Simulation summary

formula & space group & system & theory & remark & result \\
\hline
orthorhombic Pt$_2$InGa & Pmmn, orthorhombic & - & r2SCAN & elastically unstable & density 13 g/cm³ \\
α-ThCl$_4$ & - & - & r2SCAN+rVV10 & - & electron density of states mass 25 m_e; effective density of conduction states at 300 K 3.2e+21 per cm³; distance to the next conduction band 0.00 eV; hole mass 0.89 m_e; hole density of states mass 1.1 m_e; effective density of valence states at 300 K 2.8e+19 per cm³ \\
monoclinic NaSbS$_2$ & - & Sb monovacancy, in the growth that favours it most & r2SCAN with HSE06 band edges & further charges may be stable & formation energy with Fermi level at valence band top (charge +1) 0.62 eV; formation energy with Fermi level at valence band top (charge -1) 1.48 eV; formation energy with Fermi level at valence band top (charge -3) 2.18 eV \\
ErNi2Al3 & P6/mmm & - & r2SCAN & - & reflectance (450 nm) 41 %; reflectance (550 nm) 49 %; reflectance (633 nm) 46 %; reflectance (650 nm) 47 % \\
tetragonal CaCoGe & P4/nmm, tetragonal & no spin & r2SCAN & - & formation energy -0.40 eV per atom \\
monoclinic NaLaMgTeO$_6$ & P2$_1$/m, monoclinic & - & r2SCAN & - & electrons per atom (filled shells, Te 5p) 1.2; band centre from the valence band top (filled shells, Te 5p) -5.10 eV; electrons per atom (filled shells, O 2p) 5.1; band centre from the valence band top (filled shells, O 2p) -2.00 eV \\
orthorhombic Cu$_3$Ag$_2$Sn & Amm2, orthorhombic & - & PET-OMAD-S (machine-learned potential) & - & lowest optical phonon at the zone centre (negative if imaginary) 88.52 cm⁻¹ \\
cubic CuCl(110) deposited on orthorhombic Ta$_3$N$_5$(001) & - & - & r2SCAN+rVV10 with HSE06 band edges & - & valence offset (film less substrate) 1.05 eV; conduction offset (film less substrate) 1.17 eV \\
Y4SiSeS2 & P2/m & Zr substituting for Y (next to 3 S, 1 Se and 2 Si), 1 in 16 & PBEsol & - & density of states within about 0.4 eV of the Fermi level 0.346 states/eV per atom \\
orthorhombic Cr$_2$NiB$_2$ & Immm, orthorhombic & - & r2SCAN & - & bulk modulus 216 GPa \\
orthorhombic Al$_2$BP$_3$ (100) & Imm2, orthorhombic & 9.0 Å film & LDA & - & computed band gap 0.83 eV \\
BaSrCa4P2Bi2 & I4mm & - & SevenNet-0 (machine-learned potential) & - & volume 37.8 Å³ per atom \\
rhombohedral Hf$_4$N$_3$ & R-3m, rhombohedral & - & PBEsol & - & formation energy -1.67 eV per atom \\
cubic Cs$_4$TlPb$_3$F$_{12}$ & Im-3m, cubic & - & r2SCAN & - & states at the Fermi level 0.17 per eV per atom \\
monoclinic TeCl$_3$ & Cm, monoclinic & - & r2SCAN+D3(BJ) & - & lowest optical phonon at the zone centre (negative if imaginary) 42.94 cm⁻¹ \\
hexagonal Ti$_6$GaSi & P-6m2, hexagonal & neutral Ti monovacancy (site 1 of 2), 24-atom cell & optB88-vdW & - & density of states within about 0.4 eV of the Fermi level 1.126 states/eV per atom \\
monoclinic AuAsO$_4$ (021) & C2/c, monoclinic & O termination above a half-occupied layer of Au and As & r2SCAN & - & work function 7.92 eV \\
hexagonal Hf$_2$PN & P6$_3$/mmc, hexagonal & - & r2SCAN & - & mean Bader charge (Hf) 1.83 e; mean Bader charge (P) -1.67 e; mean Bader charge (N) -1.99 e \\
monoclinic TlAcO$_3$ & P2$_1$/m, monoclinic & - & r2SCAN & - & elastic constant (C44) 42.3 GPa; elastic constant (C55) 20.0 GPa; elastic constant (C66) 34.6 GPa; elastic constant (C15) -3.0 GPa; elastic constant (C25) -6.3 GPa; elastic constant (C35) -6.1 GPa \\
TiO2-ended cubic perovskite-structured BaTiO$_3$(001) with a Cd(0001) overlayer & - & - & r2SCAN+rVV10 & this method failed a lab check: a work of adhesion's change between two substrates & work of separation 0.72 J/m²; work of adhesion (at most twice the metal's surface energy) 0.72 J/m²; contact angle 55 degrees \\
triclinic LiBa$_4$Ge$_2$ON$_5$ & P-1, triclinic & - & r2SCAN with the gap of HSE06, with independent particles & - & film's refractive index n at 193 nm 2.19 \\
tetragonal La$_2$Au$_4$InGa$_3$ & P-4m2, tetragonal & - & r2SCAN & - & interband ε2 (0.5 eV) 59; interband ε2 (0.75 eV) 33; interband ε2 (1 eV) 24; interband ε2 (1.25 eV) 20; interband ε2 (1.5 eV) 20; interband ε2 (2 eV) 17 \\
orthorhombic RbGeBr$_3$ & Pna2$_1$, orthorhombic & electrons & r2SCAN+SOC & - & highest power factor over relaxation time (with a coefficient of at least 100 microvolt per K, 300 K) 12 ×10¹⁰ W/(m K² s) \\
tetragonal V$_8$Zn & I4/mmm, tetragonal & - & PET-OMat-S (machine-learned potential) & - & bulk modulus 161 GPa \\